According to r²SCAN, LaLuPt2 (space group Amm2) has a lowest optical phonon at the zone centre (negative if imaginary) of 64.43 cm⁻¹.

According to SevenNet-l3i5+D3(BJ) (machine-learned potential), In6NP4As (space group R3) (-1% biaxial strain in the (0001) plane) has a lowest optical phonon at the zone centre (negative if imaginary) of 56.60 cm⁻¹.

According to r²SCAN, AgCd2GaS4 (space group Pmn21) has a lowest optical phonon at the zone centre (negative if imaginary) of 35.94 cm⁻¹.

According to r²SCAN, Co<sub>4</sub>NbRh (space group F-43m) has a lowest optical phonon at the zone centre (negative if imaginary) of 111.3 cm⁻¹.

At the GGA-PBEsol level, AlZnZr<sub>2</sub> (space group I4/mmm) shows a lowest optical phonon at the zone centre (negative if imaginary) of 145.6 cm⁻¹.

At the r²SCAN level, ordered Ga<sub>0.25</sub>Al<sub>0.75</sub>As<sub>0.5</sub>P<sub>0.25</sub>Sb<sub>0.25</sub> (space group Pm) ((001) biaxial strain, ε = +1%) shows a lowest optical phonon at the zone centre (negative if imaginary) of 60.46 cm⁻¹.

According to MACE-MPA-0 (machine-learned potential), ordered Hf<sub>0.5</sub>Ti<sub>0.5</sub>Ag (space group P4mm) has a lowest optical phonon at the zone centre (negative if imaginary) of 111.4 cm⁻¹.

At the rVV10 level, Sn2PtS3Se3 (space group Cm) (at 3 GPa) shows a lowest optical phonon at the zone centre (negative if imaginary) of 58.16 cm⁻¹.

At the SevenNet-l3i5 (machine-learned potential) level, Co<sub>3</sub>Ti<sub>4</sub>W (space group P4/mmm) shows a lowest optical phonon at the zone centre (negative if imaginary) of 22.12 cm⁻¹.

At the r²SCAN level, Ba2PbF6 (space group Immm) (-0.8% biaxial strain in the (010) plane) shows a lowest optical phonon at the zone centre (negative if imaginary) of 40.28 cm⁻¹.

At the HSE06 level, ordered Na<sub>0.5</sub>Li<sub>0.5</sub>BeSb (space group P-3m1) (+3.6% [11-20] uniaxial strain, lateral dimensions fixed) shows a lowest optical phonon at the zone centre (negative if imaginary) of 50.40 cm⁻¹.

According to rVV10, alpha-N (space group Pa-3) (under 1.5 GPa pressure) (remark: doubtful: the result may have an error that comes from the set-up or the analysis) has a lowest optical phonon at the zone centre (negative if imaginary) of 16.55 cm⁻¹.

At the PET-MAD-S 1.6 (machine-learned potential) level, Ca<sub>2</sub>HgSSe<sub>2</sub> (space group Cmc2<sub>1</sub>) shows a lowest optical phonon at the zone centre (negative if imaginary) of 33.53 cm⁻¹.

According to GGA-PBEsol, Mg<sub>2</sub>Pb<sub>2</sub>S<sub>5</sub>Sn (space group R3m) (+2.4% [0001] uniaxial strain, lateral dimensions fixed) has a lowest optical phonon at the zone centre (negative if imaginary) of 35.08 cm⁻¹.

According to GGA-PBEsol, Bi<sub>2</sub>CaO<sub>6</sub>Sn (space group R3) ([11-20] axis strained uniaxially by +0.5%) has a lowest optical phonon at the zone centre (negative if imaginary) of 74.35 cm⁻¹, a mean electronic relative permittivity of 5.654 and a long-wavelength refractive index (mean over directions) of 2.378.

According to MACE-MPA-0 (machine-learned potential), GaSiZr<sub>4</sub> (space group I422) has a lowest optical phonon at the zone centre (negative if imaginary) of 89.69 cm⁻¹.

According to rVV10, CrAlS3 (space group Cmc21) (on the lattice of CrAlSe3) has a lowest optical phonon at the zone centre (negative if imaginary) of 69.20 cm⁻¹.

According to HISS, CY<sub>2</sub> electride (space group R-3m) (shear strain of +4.5% between the [11-20] and [1-100] directions) has a lowest optical phonon at the zone centre (negative if imaginary) of 128.4 cm⁻¹.

At the MEAM (force field) level, Fe<sub>3</sub>Ni (space group P6<sub>3</sub>/mmc) (remark: not the ground state) shows a lowest optical phonon at the zone centre (negative if imaginary) of -77.20 cm⁻¹.

According to GGA-PBEsol, Al<sub>2</sub>As<sub>2</sub>Bi<sub>3</sub>In<sub>3</sub> (space group Imm2) (remark: metallic, and in good metals electrons carry most of the heat; the lattice part leaves out scattering by electrons, so may be too high) has a lowest optical phonon at the zone centre (negative if imaginary) of 22.87 cm⁻¹, a mean lattice thermal conductivity at 300 K of 3.324 W/(m K) and a mean lattice thermal conductivity at 300 K with a single isotope of each element of 3.325 W/(m K).

According to PET-MAD-S 1.6 (machine-learned potential), ZrTiMo2Si4 (space group Pm) (remark: doubtful: it relaxed to a cell whose proportions differ from the given one's by over 8%) has a lowest optical phonon at the zone centre (negative if imaginary) of 159.1 cm⁻¹.

According to HSE06+D3(BJ), AsP (space group P-3m1) (at 4 GPa) has a lowest optical phonon at the zone centre (negative if imaginary) of 73.28 cm⁻¹.

According to GGA-PBEsol, Al<sub>2</sub>Si<sub>4</sub>Ta<sub>3</sub> (space group C2) has a lowest optical phonon at the zone centre (negative if imaginary) of 87.72 cm⁻¹, an electron-phonon coupling constant λ of 0.148 and an electrons' mean free path at 300 K of 23.74 nm.

At the r²SCAN level, CaRh2O6 (space group P-31m) (remark: doubtful) shows a lowest optical phonon at the zone centre (negative if imaginary) of 94.05 cm⁻¹.